Simulation summary

r2SCAN meta-GGA run on Ca4P6N12S (space group I-43m) finished: isochoric heat capacity CV at T = 50 K = 44 J/(mol K), isochoric heat capacity CV at T = 100 K = 129 J/(mol K), isochoric heat capacity CV at T = 200 K = 264 J/(mol K), isochoric heat capacity CV at T = 298 K = 354 J/(mol K), isochoric heat capacity CV at T = 600 K = 485 J/(mol K), isochoric heat capacity CV at T = 1000 K = 536 J/(mol K)
r²SCAN+rVV10 run on brannerite-type MgV2O6 (space group C2/m) finished: isochoric heat capacity CV at T = 50 K = 20.7 J/(mol K), isochoric heat capacity CV at T = 100 K = 63.0 J/(mol K), isochoric heat capacity CV at T = 200 K = 125.1 J/(mol K), isochoric heat capacity CV at T = 298 K = 159.3 J/(mol K), isochoric heat capacity CV at T = 600 K = 200.7 J/(mol K), isochoric heat capacity CV at T = 1000 K = 215.1 J/(mol K); vs measured: heat capacity = 39.47 cal/(mol K) (298 K)
r²SCAN+U run on Bi2NiO6 (space group P42/mnm) finished: isochoric heat capacity CV at T = 50 K = 30.6 J/(mol K), isochoric heat capacity CV at T = 100 K = 79.2 J/(mol K), isochoric heat capacity CV at T = 200 K = 144.0 J/(mol K), isochoric heat capacity CV at T = 298 K = 177.3 J/(mol K), isochoric heat capacity CV at T = 600 K = 210.6 J/(mol K), isochoric heat capacity CV at T = 1000 K = 218.7 J/(mol K)
r2SCAN meta-GGA run on bismuth oxytelluride (Bi2O2Te) (space group I4/mmm) finished: isochoric heat capacity CV at T = 50 K = 51.0 J/(mol K), isochoric heat capacity CV at T = 100 K = 77.0 J/(mol K), isochoric heat capacity CV at T = 200 K = 104.0 J/(mol K), isochoric heat capacity CV at T = 298 K = 114.0 J/(mol K), isochoric heat capacity CV at T = 600 K = 122.0 J/(mol K), isochoric heat capacity CV at T = 1000 K = 123.5 J/(mol K)
r2SCAN meta-GGA run on Yb2O2(CN2) (space group P-3m1) finished: isochoric heat capacity CV at T = 50 K = 22.4 J/(mol K), isochoric heat capacity CV at T = 100 K = 58.8 J/(mol K), isochoric heat capacity CV at T = 200 K = 104.3 J/(mol K), isochoric heat capacity CV at T = 298 K = 127.4 J/(mol K), isochoric heat capacity CV at T = 600 K = 154.0 J/(mol K), isochoric heat capacity CV at T = 1000 K = 164.5 J/(mol K)
r2SCAN meta-GGA run on Ca10(PO4)6Te (space group P-3) finished: isochoric heat capacity CV at T = 50 K = 123 J/(mol K), isochoric heat capacity CV at T = 100 K = 332 J/(mol K), isochoric heat capacity CV at T = 200 K = 578 J/(mol K), isochoric heat capacity CV at T = 298 K = 718 J/(mol K), isochoric heat capacity CV at T = 600 K = 906 J/(mol K), isochoric heat capacity CV at T = 1000 K = 976 J/(mol K)
r2SCAN meta-GGA run on KNaGdTaO5 (space group P4/nmm) finished: isochoric heat capacity CV at T = 50 K = 41.4 J/(mol K), isochoric heat capacity CV at T = 100 K = 93.6 J/(mol K), isochoric heat capacity CV at T = 200 K = 152.1 J/(mol K), isochoric heat capacity CV at T = 298 K = 180.9 J/(mol K), isochoric heat capacity CV at T = 600 K = 210.6 J/(mol K), isochoric heat capacity CV at T = 1000 K = 219.6 J/(mol K)
r²SCAN+U run on Ni3Cr2O8 (space group C2221) finished: isochoric heat capacity CV at T = 50 K = 23 J/(mol K), isochoric heat capacity CV at T = 100 K = 88 J/(mol K), isochoric heat capacity CV at T = 200 K = 190 J/(mol K), isochoric heat capacity CV at T = 298 K = 242 J/(mol K), isochoric heat capacity CV at T = 600 K = 298 J/(mol K), isochoric heat capacity CV at T = 1000 K = 315 J/(mol K)